formula; symmetry; method; calculated band gap [eV]
WPt3; Cm; DFT-r2SCAN; 0.00
trigonal LaAuAsH; P3m1; DD-r2SCANH; 0.93
rhombohedral Rb2Y3BO4N2; R-3m; DD-r2SCANH with spin-orbit coupling; 5.40
tetragonal Cs2MgH4; I4/mmm; DFT-HSE06; 3.99